Simulation summary

crystal, symmetry, method, conventional cell volume (12 atoms) [Å³]
gold germanide Au₂Ge, Fm-3m, SCAN, 223.9